Computed values

K2TiSi3O9 in R3 by r2SCAN+rVV10 → net moment 0.00 μB/atom
Mg2ZrAu3 in P4/mmm by r²SCAN → net moment 0.00 μB/atom
LaCrSe3 in Pnma, (010) face, 3.9 Å slab by SOGGA → net moment 0.60 μB/atom
HfTi3Ni2 in Cmcm by r²SCAN → net moment 0.09 μB/atom
Ti3VCrN5 in R3m, (0001)-plane biaxial strain: +1% by r²SCAN → net moment 0.37 μB/atom
Ti3NbO8 in P2/m by r2SCAN+U → net moment 0.04 μB/atom
Co3Si in P6_3/mmc by r²SCAN → net moment 0.99 μB/atom
Y2Fe5B4 in Fmmm by r²SCAN → net moment 0.46 μB/atom
Li2Mo3S4 in P-1 by r²SCAN → net moment 0.00 μB/atom
Y5Pt in C2/m by r²SCAN → net moment 0.17 μB/atom
Fe4Pd3Ni in I4/mmm by SOGGA11 → net moment 1.60 μB/atom
Pd2Pt7 in P-31m by r²SCAN → net moment 0.15 μB/atom